We ran r2SCAN+rVV10 on monoclinic InCuSrTe<sub>3</sub> in P2<sub>1</sub>/m, #11 and found that its formation energy relative to the convex hull is 84 meV/atom, its cohesive energy per atom is 3.52 eV/atom, its theoretical density is 6.04 g cm⁻³ and its spin-orbit-corrected formation energy per atom is -0.812 eV/atom.

We ran PET-MAD-S 1.6 (machine-learned potential) on a neutral native platinum interstitial in trigonal ordered PtS<sub>0.8</sub>Se<sub>1.2</sub> in P-3m1, #164 (60-atom cell, from the pure elements) (remark: doubtful: it includes the strain energy of another functional's geometry) and found that its ΔE<sub>f</sub> is 1.77 eV.

We ran r2SCAN+rVV10 on a-Sb<sub>38</sub>Te<sub>24</sub>Se<sub>14</sub>S<sub>24</sub> (at.%) (remark: a learned potential made the glass) and found that its average BEC of S is -2.60 e, its average BEC of Sb is 3.56 e, its average BEC of Se is -2.36 e and its average BEC of Te is -1.72 e.

When trigonal In<sub>2</sub>AgNi<sub>2</sub> in P3m1, #156 is calculated with MACE-MPA-0 (machine-learned potential), the lowest ω<sub>opt</sub>(Γ) (< 0 if imaginary) is 83.97 cm^-1.

When orthorhombic NaKCs<sub>2</sub>OI<sub>2</sub> in Immm, #71 (+2.4% biaxial strain in the (001) plane, other dimensions held) is calculated with PBEsol, the lowest ω<sub>opt</sub>(Γ) (< 0 if imaginary) is 24.81 cm^-1, the ⟨ε<sub>∞</sub>⟩ is 3.198 and the directionally averaged long-wavelength refractive index is 1.788.

We ran r2SCAN on triclinic CaAgS<sub>2</sub>O<sub>8</sub> in P-1, #2 and found that its B<sub>0</sub> is 32 GPa.

We ran r2SCAN on triclinic GaRb<sub>3</sub>F<sub>6</sub> in P-1, #2 and found that its splitting of the top two valence bands is 0.00 eV.

We ran r2SCAN+rVV10 on triclinic C<sub>8</sub>H<sub>32</sub>N<sub>4</sub>O<sub>16</sub>P<sub>4</sub> in P-1, #2 and found that its number of 2p electrons per carbon atom in filled states is 2.9, its occupied C 2p band centre relative to the VBM is -4.41 eV, its number of 1s electrons per hydrogen atom in filled states is 0.5, its occupied H 1s band centre relative to the VBM is -5.10 eV, its number of 3p electrons per phosphorus atom in filled states is 1.2 and its occupied P 3p band centre relative to the VBM is -5.21 eV.

We ran r2SCAN on Ti2MnAg in P4/mmm and found that its electronic density of states at the Fermi level N(E<sub>F</sub>) is 0.65 per eV per atom.

When monoclinic IrBiCl<sub>6</sub> in C2, #5 is calculated with r2SCAN+rVV10 shifted to the HSE06 gap, the index of refraction at 589 nm for light polarized perpendicular to the ab-plane is 2.08, the index of refraction along b at a wavelength of 589 nm is 2.19 and the n (E ∥ a, λ = 589 nm) is 2.20.

We ran r2SCAN on cubic Al<sub>12</sub>Co in Im-3, #204 and found that its average atomic basin volume of cobalt from Bader analysis is 23.0 Å3 and its average atomic basin volume of aluminum from Bader analysis is 15.1 Å3.

When PbBiPuO6 in P-31c is calculated with r2SCAN, the formation energy relative to the convex hull is 92 meV/atom, the cohesive energy per atom is 4.62 eV/atom, the theoretical density is 8.49 g cm⁻³ and the spin-orbit-corrected formation energy per atom is -1.766 eV/atom.

We ran r2SCAN+rVV10 on cubic InLiRb<sub>2</sub>Br<sub>6</sub> in Fm-3m, #225 and found that its average atomic basin volume of rubidium from Bader analysis is 29.8 Å3, its average atomic basin volume of lithium from Bader analysis is 3.8 Å3, its average atomic basin volume of indium from Bader analysis is 14.6 Å3 and its average atomic basin volume of bromine from Bader analysis is 38.0 Å3.

We ran r2SCAN on the neutral copper interstitial in monoclinic AgFrF<sub>5</sub> in C2/m, #12 (28-atom cell, from the pure elements) (remark: doubtful) and found that its ΔE<sub>f</sub> is -1.98 eV.

We ran r2SCAN on tetragonal InZn<sub>2</sub>Zr<sub>3</sub> in P4/mmm, #123 and found that its partial DOS of Zr 4d states at E<sub>F</sub> per eV and Zr atom is 1.18, its partial DOS of Zn 3d states at E<sub>F</sub> per eV and Zn atom is 0.016, its partial DOS of In 5s states at E<sub>F</sub> per eV and In atom is 0.010 and its partial DOS of In 5p states at E<sub>F</sub> per eV and In atom is 0.22.

When monoclinic TaOI<sub>2</sub> in C2/m, #12 is calculated with rev-vdW-DF2, the theoretical density is 6.93 g cm⁻³ and the signed distance to the hull of all other phases (positive above) is -16 meV/atom.

When tetragonal Bi<sub>3</sub>O<sub>2</sub>Se<sub>3</sub> in I4/mmm, #139 is calculated with r2SCAN+rVV10 (remark: has imaginary modes; without LO-TO splitting), the highest optical phonon frequency at Γ is 481 cm^-1.

We ran PBEsol on cubic Mn<sub>4</sub>Ni<sub>3</sub>Co in Im-3m, #229 and found that its cell volume per atom is 11.7 Å^3/atom.

We ran r2SCAN and r2SCAN+rVV10 on trigonal Nb<sub>3</sub>SBr<sub>7</sub> in P3m1, #156 and found that its maximum Pockels coefficient r<sub>max</sub> is 25.1 pm/V, its maximum electro-optic figure of merit n³r is 273 pm/V and its largest n³r divided by the dielectric constant along the field is 52.8 pm/V.

When SrCaIrAl in R3m is calculated with r2SCAN+rVV10, the absorption cross section per unit volume of a small sphere in water from 400 to 700 nm is 24 μm²/μm³ and the absorption cross section per unit volume of a small sphere in water from 700 to 1350 nm is 14 μm²/μm³.

We ran r2SCAN+U on hexagonal Ce<sub>3</sub>B<sub>2</sub>O<sub>6</sub>Cl<sub>3</sub> in P6<sub>3</sub>/m, #176 and found that its root-mean-square displacement of cerium along the c axis at 298 K is 0.111 angstrom, its rms thermal displacement of Ce atoms normal to the c axis at 298 K is 0.081 angstrom, its root-mean-square displacement of boron along the c axis at 298 K is 0.087 angstrom, its rms thermal displacement of B atoms normal to the c axis at 298 K is 0.081 angstrom, its root-mean-square displacement of oxygen along the c axis at 298 K is 0.136 angstrom and its rms thermal displacement of O atoms normal to the c axis at 298 K is 0.100 angstrom.

We ran r2SCAN on Sr4SnO6 in R-3c and found that its dimensionless Fröhlich coupling strength for electrons is 2.04, its polaronic binding energy of a conduction electron is 115 meV, its electron polaron effective mass is 0.54 m₀ and its average energy of the polar longitudinal-optic modes is 55 meV.

We ran r2SCAN+rVV10 on a cubic HfIr<sub>3</sub>(100)/orthorhombic Cu<sub>2</sub>MgSiS<sub>4</sub>(010) stack and found that its minimum distance across the interface d<sub>min</sub> is 2.27 angstrom and its interface dipole Δ is 0.424 eV.

When F-43m SiC(110) on Pnma BaCu2Se2(001) is calculated with r2SCAN+rVV10 with HSE06 band edges, the VBO (SiC relative to BaCu<sub>2</sub>Se<sub>2</sub>) is -0.773 eV and the CBO (SiC relative to BaCu<sub>2</sub>Se<sub>2</sub>) is -0.239 eV.